DFT results

r²SCAN+D4 predicts that Ga2SeS (R3m) (+2% biaxial strain in the (0001) plane) has a direction-averaged hole mass m$_{h}$ (harmonic mean) of 0.390 mₑ, a strain energy of 6.943 meV/atom and an average in-plane stress (σ$_{xx}$ + σ$_{yy}$)/2 (tensile > 0) of 2.498 GPa.